Simulation summary

HfZr2TiO8 [I-4], neutral Zr vacancy (8-fold site), 24-atom cell by HSE03 (remark: doubtful: the moment doesn't fit the electron count, so bands are partly filled on this k-mesh) -> calculated widest gap near the Fermi level 3.113 eV, calculated gap between filled and empty levels 0.000 eV, net spin moment of the cell 3 μB, largest spin moment on one atom 0.516 μB
AgYCs$_2$Cl$_6$ [#225], Zn$_{\mathrm{Ag}}$, 1 in 4 by LDA -> calculated widest gap near the Fermi level 2.116 eV, calculated gap between filled and empty levels 0.000 eV